[r²SCAN+rVV10] CsAgNpS3 (Cmcm), for T = 300 K: κL,a = 3.9 W m-1 K-1, LTC along the b-axis = 1.0 W m-1 K-1, c-axis lattice thermal conductivity = 2.8 W m-1 K-1